First-principles data

hexagonal WMoN$_{2}$ (P6$_{3}$/mmc) by PBEsol -> cell volume V (8 atoms) 79.32 Å³, volume per atom 9.916 Å³
V3Cu (Cmmm) by PET-MAD-S 1.6 (machine-learned potential) -> cell volume V 102.4 Å³, number of atoms in the cell 8
hexagonal Lu$_{5}$MoBi$_{3}$ (P6$_{3}$/mcm) by r²SCAN -> cell volume V (Z = 2) 456.1 Å³, volume per atom 25.34 Å³
hexagonal Fe$_{3}$Sb (P6$_{3}$/mmc) by r²SCAN -> cell volume V 115.0 Å³, number of formula units Z 2